1. CaAlF6 (Fm-3m): r²SCAN shear modulus of elasticity 18.8 GPa, tensile modulus 51.2 GPa, Poisson's coefficient ν 0.36, crystal density 2.29 g/cm^3, bulk modulus B 62.3 GPa, universal anisotropic index 11